Calculated properties

Compound; Symmetry; Case; Method; Remark; Maximum spin magnetic moment on a single atom [μ_B]
Cs2MnF2Cl4; No. 139; (100) face, thickness t = 13.8 Å; r2SCAN+rVV10; -; 2.663
EuHBr; P4/nmm; (100) surface, 8.1 Å film; HSE06; -; 6.730
VS2N3Cl2; P-1; P substituting for N (next to 1 S and 1 V), 16.7% P; DD-r2SCANH; doubtful: differences from other cells or methods may come from unequal k-meshes, smearings or other settings; 1.463
orthorhombic strontium zirconium trioxide; No. 62; Bi_Sr, 1-in-8 replacement; r2SCAN; doubtful: the result may have an error that comes from the set-up or the analysis; 0.185